{"formula": "HfSiO4 with a CaNb overlayer", "xc": "r2SCAN meta-GGA", "remark": "a learned potential made the glass; this method failed a lab check: effective work function on HfO₂", "Φm,eff [eV]": 3.649}
{"formula": "crystalline HfN on amorphous HfO2 with 7 O/nm² between them", "xc": "r2SCAN meta-GGA", "remark": "a learned potential made the glass; this method failed its lab check", "Φm,eff [eV]": 4.080}
{"formula": "HfSiO4 with a CoNi overlayer", "xc": "r2SCAN meta-GGA", "remark": "a learned potential made the glass; this method failed a lab check: effective work function on HfO₂", "Φm,eff [eV]": 4.495}
{"formula": "ZrO2 with a MgTi overlayer", "xc": "r2SCAN meta-GGA", "remark": "a learned potential made the glass; this method failed a lab check: effective work function on HfO₂", "Φm,eff [eV]": 3.57}